Computed values

Formula, Symmetry, Theory, Unit cell volume [Å³], Number of formula units Z, Volume per atom [Å³]
cerium uranium nitride (Ce2UN3), #71, DFT (r2SCAN), 188.6, 2, 15.72